Calculated properties

Calculations on La (space group Im-3m) with r2SCAN+rVV10 yield a cell volume (2 atoms) of 74.93 Å³.

With DFT-PBE, we obtain for SnTi2Ba3O9 (space group #38) a unit-cell volume of 407.0 Å³ and a number of atoms in the cell of 30.

Calculations on Sc3Al2N5 (space group #71) with PET-OMat-S+D3(BJ) (machine-learned potential) yield a unit cell volume (20 atoms) of 201.6 Å³.

With r2SCAN+rVV10, we obtain for Sr2Zn2O7B2 (space group #147) a volume of the conventional unit cell (Z = 1) of 171.5 Å³.

Calculations on Si2S3O (space group C2) with DFT-r2SCAN yield a volume of the unit cell of 246.8 Å³ and a number of atoms in the cell of 12.

With DFT-PBEsol, we obtain for WAlO4 (space group Pmmm) a unit-cell volume of 122.8 Å³ and a number of atoms in the cell of 12.

With DFT-r2SCAN, we obtain for BiHgRbBr5Cl (space group #1) a cell volume (9 atoms) of 344.0 Å³.

With r2SCAN+U, we obtain for NbNi3O6 (space group #14) a volume of the unit cell (Z = 4) of 423.2 Å³.

Calculations on Fe4EuKAs4 (space group #123) with DFT-r2SCAN yield a unit cell volume (10 atoms) of 202.7 Å³.

With DFT-r2SCAN, we obtain for Sn4Ni2La3 (space group #12) a unit cell volume (18 atoms) of 474.3 Å³.

Calculations on B3N2As (space group Imm2) with DFT-PBEsol yield a cell volume of 97.65 Å³, a number of formula units Z of 2 and a volume per atom of 8.138 Å³.

With DFT-r2SCAN, we obtain for Rh5HfSc4 (space group #123) a cell volume V (Z = 1) of 167.5 Å³ and a volume per atom of 16.75 Å³.

With EAM (force field), we obtain for Pd8Cu (space group I4/mmm) a cell volume V (Z = 2) of 260.2 Å³.

Calculations on KBa2Au3 (space group P-3m1) with DFT-r2SCAN yield a unit cell volume of 187.1 Å³ and a number of atoms in the cell of 6.

Calculations on LiGaC (space group F-43m) with DFT-PBEsol (remark: doubtful) yield a unit cell volume (12 atoms) of 124.2 Å³.

With DFT-r2SCAN, we obtain for Be3Zn2Te5 (space group #36) a unit cell volume of 999.2 Å³ and a number of atoms in the cell of 40.

With DFT-r2SCAN, we obtain for MoW (space group #227) a cell volume of 252.5 Å³ and a number of formula units Z of 8.

With GFN1-xTB (tight binding), we obtain for Ga2In2BAs5 (space group #119) a volume of the conventional unit cell (Z = 2) of 447.6 Å³.

With DFT-HSE06, we obtain for Al4CdAs2P2S (space group #6) a volume of the conventional unit cell (20 atoms) of 444.7 Å³.

Calculations on BiCoY6Sb (space group #174) with DFT-r2SCAN yield a volume of the conventional unit cell (9 atoms) of 246.4 Å³ and a volume per atom of 27.38 Å³.

With DFT-PBE, we obtain for Ga2TaScAs2 (space group #22) a cell volume of 416.2 Å³ and a number of formula units Z of 4.

Calculations on C5H13Cl3N2Mg (space group P21) with rVV10 yield a conventional cell volume of 525.9 Å³ and a number of formula units Z of 2.

With DFT-r2SCAN, we obtain for VPd3Au2 (space group Cmmm) (remark: not the ground state) a volume of the conventional unit cell of 187.6 Å³ and a number of atoms in the cell of 12.

With rMS-RPBEl, we obtain for AlHg2 (space group #186) a unit cell volume (6 atoms) of 136.2 Å³.

With DFT-PBEsol, we obtain for AlGa3N3Sb (space group #6) a unit cell volume (Z = 1) of 124.8 Å³.

With DFT-PBEsol, we obtain for Zn2Cd3Te5 (space group #160) a volume of the conventional unit cell (hexagonal axes) of 949.7 Å³ and a number of formula units Z of 3.

Calculations on Os2CrNiSr2Ba2O12 (space group #166) with DFT-r2SCAN yield a conventional cell volume (hexagonal axes) of 743.4 Å³ and a number of formula units Z of 3.

Calculations on TiAuZnAl (space group P2/m) with DFT-HSE06 yield a volume of the conventional unit cell of 62.81 Å³, a number of atoms in the cell of 4 and a volume per atom of 15.70 Å³.

With DFT-r2SCAN, we obtain for CaSi4O4 (space group I41/amd) a cell volume of 759.6 Å³, a number of formula units Z of 4 and a volume per atom of 21.10 Å³.

With SevenNet-l3i5 (machine-learned potential), we obtain for wurtzite SiGe (space group P63mc) a cell volume of 87.68 Å³ and a number of atoms in the cell of 4.

With MACE-MPA-0 (machine-learned potential), we obtain for Ir5Ag4 (space group #139) a unit cell volume of 284.4 Å³ and a number of formula units Z of 2.

Calculations on IrRh2CoAl4 (space group R-3m) with DFT-r2SCAN yield a cell volume (hexagonal axes) of 308.1 Å³ and a number of atoms in the cell of 24.